First-principles data

Task: estimate the r2SCAN result for Sr2Ga2SiO7 (space group P2_1).
Answer: specific heat cv at 298 K 0.486 J/g·K

Task: estimate the DD-RSH-CAM+SOC result for the lead cadmium selenide PbCd4Se5 (space group Imm2) (under +3.6% shear between [100] and [010]).
Answer: calculated band-gap energy 2.1 eV